Calculated properties

At the DFT-r2SCAN level, Rh$_4$Sb$_3$Sr$_2$Y (P$\bar{4}$m2) shows a CIELAB lightness of 72, an a* (CIELAB colour) of 4, a b* of 0.00 and a CIELAB chroma C* of 4. At the DFT-r2SCAN level, C15 Mo$_2$Zr (Fd$\bar{3}$m) shows a CIELAB lightness of 84, an a* (CIELAB colour) of -1, a b* of 1 and a CIELAB chroma C* of 1. At the DFT-r2SCAN level, AuInP$_2$ (C2/m) shows a CIELAB lightness of 77, an a* (CIELAB colour) of 0.00, a b* of 6 and a CIELAB chroma C* of 6. At the DFT-r2SCAN level, CuAgZn6 (Pmm2) shows a CIELAB lightness of 83, an a* (CIELAB colour) of -2, a b* of -7 and a CIELAB chroma C* of 7. At the DFT-r2SCAN level, PPt$_3$Y (I4mm) shows a CIELAB lightness of 73, an a* (CIELAB colour) of 11, a b* of -5 and a CIELAB chroma C* of 12. According to DFT-r2SCAN, Ca$_4$In$_3$ (R$\bar{3}$m) has a CIELAB lightness of 82, an a* (CIELAB colour) of -1, a b* of 5 and a CIELAB chroma C* of 5. At the DFT-r2SCAN level, Pt3Bi2Se2 (I213) shows a CIELAB lightness of 76, an a* (CIELAB colour) of -1, a b* of 3 and a CIELAB chroma C* of 3. At the DFT-r2SCAN level, La$_3$Mg$_3$Ru$_2$ (C2/m) shows a CIELAB lightness of 79, an a* (CIELAB colour) of -1, a b* of 2 and a CIELAB chroma C* of 3.